1. Ni2NbBO6 (space group Pnma): r²SCAN+U mean electron effective mass 9.60 m_e
2. Sc3IrPd2Al3 (space group P-62m): r2SCAN calculated band gap with spin-orbit coupling 0.00 eV
3. Sr3GaAlSn2 (space group Imm2): r2SCAN bulk modulus 40 GPa
4. C6H10ClNO (space group C2/c): r²SCAN+rVV10 electron mass (at 7° from [101]) 3.2 m_e, electron mass (at 22° from [10−1]) 3.9 m_e, electron mass (along b) 6.3 m_e
5. Mg2Cd5Sb2Te4 (space group C2/c): r²SCAN+rVV10 net magnetic moment 0.00 μB/atom
6. GaSiS (space group R-3m): rev-vdW-DF2 volume 21.7 Å³/atom
7. PtNi2Si (space group I4/mcm): PBEsol volume 11.8 Å³/atom
8. YNi6Sn6 (space group Immm): r2SCAN electrons per atom (filled shells, Sn 5p) 2.8, band centre from the Fermi level (filled shells, Sn 5p) -3.86 eV
9. Sn33.33O66.67 glass, interstitial F, mean over sites: r2SCAN (remark: the same calculation in HSE06 failed its lab check; a learned potential made the glass) transition level above valence band (0/-1) 0.37 eV
10. C20H30Br2Th (space group Fmm2): r²SCAN+rVV10 formation energy -0.23 eV/atom
11. C15H17NO (space group P21): r²SCAN+rVV10 formation energy -0.04 eV/atom
12. Cd4Be3Si3O12Te (space group P-43n): r2SCAN (remark: signs depend on the cell's orientation) piezoelectric stress coefficient (e14) 0.20 C/m²